formula & space group & case & theory & remark & result & experimental value \\
\hline
CuLaI & No. 164 & - & r²SCAN+rVV10 & - & field gradient Vzz (La) -9.99 ×10²¹ V/m²; field gradient's asymmetry (La) 0.00; quadrupole coupling size (La) 49.8 MHz; highest NQR line (La) 10.7 MHz; field gradient Vzz (Cu) 3.84 ×10²¹ V/m²; field gradient's asymmetry (Cu) 0.00 & - \\
Sn$_2$Hg$_2$Ba(20$\bar{1}$) surface & No. 12 & - & r2SCAN meta-GGA & - & surface energy 0.5 J/m2 & - \\
KCs$_2$As & No. 194 & at T = 300 K & r²SCAN+rVV10 & - & frequency below which heat is carried in 100 nm grains (50%) 29 cm-1; frequency below which heat is carried in 100 nm grains (90%) 92 cm-1 & - \\
Ta$_3$InN$_4$ & No. 221 & - & r²SCAN, from the optical spectrum & - & plasma energy of the free electrons 7.73 eV & - \\
In$_2$Au$_2$Lu & No. 139 & with the lattice vectors of LaAu$_2$In$_2$ & HSE12 & - & density of states within about 0.2 eV of the Fermi level 0.372 states/eV per atom & - \\
Co$_3$HfSc$_2$ & No. 123 & - & r2SCAN meta-GGA & - & reflectance (450 nm) 50 %; reflectance (550 nm) 45 %; reflectance (633 nm) 42 %; reflectance (650 nm) 42 % & - \\
AgAlBr2Cl2 & P1 & - & r²SCAN + SOC & - & valence spin splitting 5 meV; valence spin splitting coefficient α 0.08 eV Å; conduction spin splitting 0.00 meV; conduction spin splitting coefficient α 0.07 eV Å & - \\
Tl2BiP2S7 & C2/c & on the r2SCAN+rVV10 structure & B3LYP & it relaxed far from the starting structure & calculated band gap 3.2 eV & - \\
HfS2Cl2 & P-1 & - & PET-MAD-S 1.6+D3(BJ) (machine-learned potential) & - & volume 23 Å³/atom & - \\
K$_4$SeTe & No. 166 & - & DFT (PBEsol) & - & bulk modulus 16 GPa & - \\
dicobalt arsenide & No. 38 & - & r2SCAN meta-GGA & - & bulk modulus 171 GPa & - \\
SnTi$_3$CN & No. 164 & - & r2SCAN meta-GGA & - & states at the Fermi level per eV per atom of its element (Ti 3d) 0.76; states at the Fermi level per eV per atom of its element (Sn 5s) 0.020; states at the Fermi level per eV per atom of its element (Sn 5p) 0.16; states at the Fermi level per eV per atom of its element (C 2p) 0.037; states at the Fermi level per eV per atom of its element (N 2p) 0.17 & - \\
CeLi$_2$KI$_6$ & No. 146 & - & r²SCAN+U & - & electrons per atom (filled shells, K 3p) 6.0; band centre from the valence band top (filled shells, K 3p) -12.99 eV; electrons per atom (filled shells, Ce 5d) 1.7; electrons per atom (filled shells, Ce 4f) 1.2; band centre from the valence band top (filled shells, Ce 4f) -0.07 eV; electrons per atom (filled shells, I 5p) 5.5 & - \\
C$_{12}$H$_{12}$CdN$_{10}$O$_2$ & No. 14 & - & r²SCAN+rVV10 & - & mean Bader charge (Cd) 1.35 e; mean Bader charge (C) 0.35 e; mean Bader charge (O) -1.27 e; mean Bader charge (N) -0.63 e; mean Bader charge (H) 0.27 e & - \\
PdTl$_2$Rb$_2$O$_6$ & No. 12 & - & r2SCAN meta-GGA & - & mean phonon frequency (Rb) 93 cm-1; mean phonon frequency (Tl) 109 cm-1; mean phonon frequency (Pd) 258 cm-1; mean phonon frequency (O) 389 cm-1 & - \\
SnGeTe$_2$ & No. 62 & - & r²SCAN+rVV10 & elastically unstable & elastic constant (C44) -11.3 GPa; elastic constant (C55) -5.1 GPa; elastic constant (C66) 14.9 GPa & - \\
MgVBe2 & P3m1 & - & r2SCAN meta-GGA & - & volume 13 Å³/atom & - \\
kesterite SnAg$_2$CdS$_4$ & - & - & r2SCAN meta-GGA & - & density 4.848 g/cm³; mean distance to the nearest neighbour 2.471 Å; lattice constant a 5.879 Å; lattice constant c 11.40 Å; mean distance from the Sn site to its 4 nearest neighbours 2.420 Å & SnAg2CdS4 (orthorhombic, Cmc21): density = 4.9521 g/cm³ (X-ray density) \\
AuLaGe & No. 194 & - & r2SCAN meta-GGA & - & elastic constant (C11) 175 GPa; elastic constant (C12) 70.8 GPa; elastic constant (C13) 55.1 GPa; elastic constant (C33) 107 GPa; elastic constant (C44) 38.4 GPa & - \\
YCuOSe & P4/nmm & - & DFT (PBEsol) & - & lowest optical phonon at the zone centre (negative if imaginary) 62.65 cm⁻¹; mean electronic relative permittivity 8.154; long-wavelength refractive index (mean over directions) 2.856 & - \\
Ta$_2$SrSi$_4$O$_{14}$ & No. 7 & - & HSEsol & - & calculated band gap 5.7 eV & - \\
LiK$_8$Te & No. 160 & - & r2SCAN meta-GGA & the magnetic order is undecided & largest atomic moment 0.02 μB; magnetisation 0.01 T; size of the spin polarisation at Fermi level 1 % & - \\
Bi$_2$PdCa$_2$ & No. 12 & - & r²SCAN+rVV10 & - & permittivity at 633 nm (ε1) 1.7; permittivity at 633 nm (ε2) 8.7 & - \\
PdNaCsH$_2$ & No. 107 & -0.75% isotropic strain within the (001) plane & DFT (PBEsol) & - & lowest optical phonon at the zone centre (negative if imaginary) 17.21 cm⁻¹ & - \\
Ni$_9$CoFe$_2$ & No. 123 & - & r2SCAN meta-GGA & - & shear modulus 98.5 GPa; Young's modulus 256 GPa; Poisson ratio 0.30; density 8.97 g/cm³; hydrostatic bulk modulus 211 GPa; universal anisotropy index 1.2 & - \\
In$_4$PSb$_3$ & No. 160 & - & DFT (PBEsol) & - & lowest optical phonon at the zone centre (negative if imaginary) 28.00 cm⁻¹ & - \\
orthorhombic CaSc$_2$O$_4$(100) on top of hexagonal MoTe$_2$(0001) & - & - & r²SCAN+rVV10 with HSE06 band edges & - & valence offset (film less substrate) -0.37 eV; conduction offset (film less substrate) 3.62 eV & - \\
orthorhombic silver gallium sulfide & - & gallium on the silver site (GaAg) & r²SCAN with HSE06 band edges & further charges may be stable & emission width at 300 K (hole capture at charge 0) 0.49 eV & - \\
magnesium molybdate & No. 2 & - & r2SCAN meta-GGA & - & shear modulus 46 GPa; Young's modulus 123 GPa & - \\
MgTiNi2Sb2 & I-42d & - & r2SCAN meta-GGA & - & distance to the next valence band 0.05 eV & - \\
CuAgAsO$_4$ & No. 82 & - & HISS & doubtful: it relaxed to a cell whose proportions differ from the given one's by over 8% & calculated band gap 3.9 eV & - \\
GaBiCaB$_2$O$_7$ & No. 35 & - & r2SCAN meta-GGA & - & gap slope with pressure 5.9 meV/GPa; calculated gap slope with log volume -0.91 eV; hydrostatic bulk modulus 152 GPa & - \\